First-principles data

We ran SCAN on SnTiO$_4$ in Cc, monoclinic and found that its cell volume V is 568.6 Å³ and its number of atoms in the cell is 24.